Computed values

Ge3C (P3m1) was studied in vdW-DF-C09, where its unit cell volume (Z = 1) equals 70.34 Å³.
Within r2SCAN, Tc4Al11 (P-1) is found to have a volume of the unit cell of 224.2 Å³, a number of atoms in the cell of 15 and a volume per atom of 14.95 Å³.
Within r2SCAN, Ga4AsBi3 (P-43m) is found to have a volume of the unit cell of 236.0 Å³, a number of formula units Z of 1 and a volume per atom of 29.49 Å³.
AlZn2 (C2/m) was studied in PBEsol, where its unit cell volume (Z = 4) equals 179.5 Å³ and its volume per atom equals 14.96 Å³.